DFT results

cubic Sc₄As₃P [Pm-3m] was studied in PET-OMat-S (machine-learned potential), where its longitudinal speed of sound in a polycrystal equals 5.889 km/s, its transverse speed of sound in a polycrystal equals 3.436 km/s and its elastic Debye temperature equals 416.5 K.
Within PET-OMat-S (machine-learned potential), L21 GaFeCo₂ is found to have a longitudinal speed of sound in a polycrystal of 5.956 km/s, a transverse speed of sound in a polycrystal of 3.146 km/s and an elastic Debye temperature of 461.3 K.
cubic strontium nickel oxide (SrNi₃O₄) [Pm-3n] was studied in rigid-ion Morse (force field), where its longitudinal speed of sound in a polycrystal equals 5.606 km/s, its transverse speed of sound in a polycrystal equals 2.656 km/s and its elastic Debye temperature equals 384.4 K.
cubic silver silicide (Ag₄Si) [Im-3m] was studied in PBEsol, where its longitudinal speed of sound in a polycrystal equals 4.132 km/s, its transverse speed of sound in a polycrystal equals 2.110 km/s and its elastic Debye temperature equals 262.4 K.
Within GFN1-xTB (tight binding), triclinic Ga₃AlPAs₂Sb [P1] is found to have a longitudinal speed of sound in a polycrystal of 4.648 km/s, a transverse speed of sound in a polycrystal of 2.496 km/s and an elastic Debye temperature of 287.3 K.
NbMo15 [Pm-3m] was studied in PET-OMAD-S (machine-learned potential), where its longitudinal speed of sound in a polycrystal equals 6.005 km/s, its transverse speed of sound in a polycrystal equals 2.949 km/s and its elastic Debye temperature equals 395.8 K.
Ti6AlIn2N3 [C2/m] was studied in PBEsol, where its longitudinal speed of sound in a polycrystal equals 6.822 km/s, its transverse speed of sound in a polycrystal equals 3.938 km/s and its elastic Debye temperature equals 544.2 K.
Within PBEsol, rhombohedral indium aluminum phosphide (In₃Al₂P₅) [R3m] is found to have a longitudinal speed of sound in a polycrystal of 5.582 km/s, a transverse speed of sound in a polycrystal of 3.048 km/s and an elastic Debye temperature of 354.4 K.
Within HSE06, CoMn7 [Fm-3m] (remark: doubtful) is found to have a longitudinal speed of sound in a polycrystal of 4.160 km/s, a transverse speed of sound in a polycrystal of 2.571 km/s and an elastic Debye temperature of 331.2 K.
cubic nickel nitride (Ni₈N) [Fm-3m] was studied in PBEsol, where its longitudinal speed of sound in a polycrystal equals 6.053 km/s, its transverse speed of sound in a polycrystal equals 2.887 km/s and its elastic Debye temperature equals 448.3 K.
Within MACE-MPA-0 (machine-learned potential), cubic intermetallic RhSn₂ [Fm-3m] is found to have a longitudinal speed of sound in a polycrystal of 3.720 km/s, a transverse speed of sound in a polycrystal of 1.722 km/s and an elastic Debye temperature of 207.0 K.
Na2SnGeCl6 [R3] was studied in PBEsol, where its longitudinal speed of sound in a polycrystal equals 2.388 km/s, its transverse speed of sound in a polycrystal equals 1.277 km/s and its elastic Debye temperature equals 140.4 K.
Within PBEsol, cubic magnesium silicide (Mg₂Si) [Fm-3m] is found to have a longitudinal speed of sound in a polycrystal of 7.695 km/s, a transverse speed of sound in a polycrystal of 4.826 km/s and an elastic Debye temperature of 572.8 K. In experiments on it, the Debye temperature is 398 K.
cubic Cs₂SCl₆ [Fm-3m] was studied in PET-OMAD-S (machine-learned potential), where its longitudinal speed of sound in a polycrystal equals 2.872 km/s, its transverse speed of sound in a polycrystal equals 1.824 km/s and its elastic Debye temperature equals 193.9 K.
Within PET-OMat-S (machine-learned potential), ReMo3O12 [Im-3m] is found to have a longitudinal speed of sound in a polycrystal of 8.729 km/s, a transverse speed of sound in a polycrystal of 5.180 km/s and an elastic Debye temperature of 711.0 K.
tetragonal intermetallic CoPd₂PtNi₄ [P4/mmm] was studied in PBEsol, where its longitudinal speed of sound in a polycrystal equals 5.436 km/s, its transverse speed of sound in a polycrystal equals 2.824 km/s and its elastic Debye temperature equals 408.9 K.
Within PET-OMat-S (machine-learned potential), orthorhombic indium gallium antimonide (In₃GaSb₄) [I2₁2₁2₁] is found to have a longitudinal speed of sound in a polycrystal of 3.449 km/s, a transverse speed of sound in a polycrystal of 1.895 km/s and an elastic Debye temperature of 192.7 K.
Within PBEsol, Zr2AgAl [Pmmm] is found to have a longitudinal speed of sound in a polycrystal of 4.971 km/s, a transverse speed of sound in a polycrystal of 2.511 km/s and an elastic Debye temperature of 314.6 K.
orthorhombic rhodium germanide (RhGe₂) [Pnnm] was studied in PBEsol, where its longitudinal speed of sound in a polycrystal equals 5.136 km/s, its transverse speed of sound in a polycrystal equals 2.681 km/s and its elastic Debye temperature equals 349.9 K.
Within MACE-MPA-0 (machine-learned potential), MnTe [F-43m] (remark: not the ground state) is found to have a longitudinal speed of sound in a polycrystal of 3.403 km/s, a transverse speed of sound in a polycrystal of 1.600 km/s and an elastic Debye temperature of 167.1 K. As measured, MnTe (hexagonal, P63/mmc) has a longitudinal speed of sound of 3.42 km/s (82 K, in 40 kOe magnetic field), a transverse speed of sound of 1.83 km/s (81 K, in 40 kOe magnetic field) and a Debye temperature of 160 K.
Within PET-OMat-S (machine-learned potential), L12 Fe₃Ge is found to have a longitudinal speed of sound in a polycrystal of 5.300 km/s, a transverse speed of sound in a polycrystal of 2.783 km/s and an elastic Debye temperature of 404.9 K.
Within r2SCAN, CuSbSn [F-43m] is found to have a longitudinal speed of sound in a polycrystal of 3.455 km/s, a transverse speed of sound in a polycrystal of 1.409 km/s and an elastic Debye temperature of 166.8 K.
Within r2SCAN, tetragonal In₂Co₂Ir₂ZrHf [P-4m2] is found to have a longitudinal speed of sound in a polycrystal of 4.678 km/s, a transverse speed of sound in a polycrystal of 2.446 km/s and an elastic Debye temperature of 320.5 K.
Within PET-OMat-S+D3(BJ) (machine-learned potential), LiNbIrAl [F-43m] is found to have a longitudinal speed of sound in a polycrystal of 5.857 km/s, a transverse speed of sound in a polycrystal of 3.318 km/s and an elastic Debye temperature of 453.5 K.